DFT results

Calculations on Pt12Ga3Sb (P4/mmm) with r2SCAN yield an average Bader volume of Pt of 16.6 Å3, an average Bader volume of Ga of 10.3 Å3 and an average Bader volume of Sb of 14.7 Å3. Calculations on MnTiS3 (R-3) with r2SCAN yield an average Bader volume of Mn of 10.9 Å3, an average Bader volume of Ti of 9.0 Å3 and an average Bader volume of S of 24.2 Å3.